Calculations on TiTaC2 in R-3m with the RPA on formation and cohesion (on r2SCAN's orbitals) yield a RPA atomization energy per atom of 7.60 eV per atom.

With HISS, we obtain for CsPbBiF6 in P312 a computed lowest direct band-gap energy E_dir of 5.269 eV.